Calculated properties

| Crystal | Space group | Case | Functional | Surface energy [J/m²] |
|---|---|---|---|---|
| (101)-oriented Ag₂Sr surface | #74 | top layer 2 Ag, then Sr | r2SCAN meta-GGA | 0.8 |
| (101)-oriented Sc₂CaO₄ surface | #62 | - | r2SCAN meta-GGA | 1.5 |